r2SCAN + spin-orbit coupling gives SrFeCuAs2 in I-4m2 a magnetic anisotropy energy of 0.019 meV per magnetic atom.